Computed values

[r2SCAN+U] Sr4CrTa3O12 [Im-3m]: second-order elastic constant C11 = 365 GPa, second-order elastic constant C12 = 102 GPa, second-order elastic constant C44 = 81.4 GPa
[DFT-r2SCAN] apatite-type Ba₅Os₃O₁₅Cl: second-order elastic constant C11 = 92.9 GPa, second-order elastic constant C12 = 39.8 GPa, second-order elastic constant C13 = 37.6 GPa, second-order elastic constant C33 = 86.5 GPa, second-order elastic constant C44 = 21.4 GPa
[DFT-r2SCAN] Hf2Pt2InSb [I-42d]: second-order elastic constant C11 = 226 GPa, second-order elastic constant C12 = 111 GPa, second-order elastic constant C13 = 110 GPa, second-order elastic constant C33 = 223 GPa, second-order elastic constant C44 = 76.8 GPa, second-order elastic constant C66 = 76.8 GPa
[DFT-r2SCAN] La₂Mg₃Pd₂Al [Cm]: second-order elastic constant C46 = 4.6 GPa
[r2SCAN+rVV10] Sr2AuAl [R3m]: second-order elastic constant C11 = 56.8 GPa, second-order elastic constant C12 = 20.7 GPa, second-order elastic constant C13 = 14.9 GPa, second-order elastic constant C33 = 22.9 GPa, second-order elastic constant C44 = 6.6 GPa, second-order elastic constant C14 = 3.1 GPa
[r2SCAN+U+rVV10] Tl₂Ni(H₂P₂O₇)₂·2H₂O [P-1]: second-order elastic constant C45 = 1.4 GPa, second-order elastic constant C46 = 1.7 GPa, second-order elastic constant C56 = 2.2 GPa
[DFT-r2SCAN] IrCuGa₃ [C2/m]: second-order elastic constant C46 = -1.1 GPa
[r2SCAN+rVV10] Rb₂Zn₅Sb₄ [Cmcm]: second-order elastic constant C44 = 15.6 GPa, second-order elastic constant C55 = 21.9 GPa, second-order elastic constant C66 = 21.8 GPa
[r2SCAN and HSE06] NpO₂(IO₃) [Pna2₁]: second-order elastic constant C11 = 124 GPa, second-order elastic constant C12 = 3.8 GPa, second-order elastic constant C13 = 7.1 GPa, second-order elastic constant C22 = 38.3 GPa, second-order elastic constant C23 = 36.3 GPa, second-order elastic constant C33 = 58.7 GPa
[r2SCAN+rVV10] Y4Te2SeS4 [C2/m]: second-order elastic constant C11 = 104 GPa, second-order elastic constant C12 = 39.8 GPa, second-order elastic constant C13 = 38.0 GPa, second-order elastic constant C22 = 98.6 GPa, second-order elastic constant C23 = 38.8 GPa, second-order elastic constant C33 = 101 GPa
[DFT-r2SCAN] BaAgAlF6 [P312]: second-order elastic constant C11 = 90.1 GPa, second-order elastic constant C12 = 73.9 GPa, second-order elastic constant C13 = 42.5 GPa, second-order elastic constant C33 = 57.7 GPa, second-order elastic constant C44 = 25.4 GPa, second-order elastic constant C15 = 5.9 GPa
[DFT-r2SCAN] YNb₂Fe₉ [R-3m]: second-order elastic constant C11 = 277 GPa, second-order elastic constant C12 = 87.9 GPa, second-order elastic constant C13 = 86.2 GPa, second-order elastic constant C33 = 277 GPa, second-order elastic constant C44 = 79.6 GPa, second-order elastic constant C14 = 11.4 GPa